Calculated properties

cubic Sn₅Ge₃ (P-43m) was studied in GGA-PBE, where its volume of the conventional unit cell equals 254.4 Å³, its number of atoms in the cell equals 8 and its volume per atom equals 31.80 Å³. ZrAl (Pbam) was studied in r²SCAN, where its volume of the conventional unit cell equals 154.2 Å³, its number of atoms in the cell equals 8 and its volume per atom equals 19.27 Å³. Within PET-MAD-S 1.6 (machine-learned potential), tetragonal SnZnRb₂Te₄ (I-42m) is found to have a volume of the unit cell of 572.1 Å³ and a number of formula units Z of 2. KH (Fm-3m) was studied in MS2, where its unit cell volume (8 atoms) equals 180.5 Å³ and its volume per atom equals 22.56 Å³.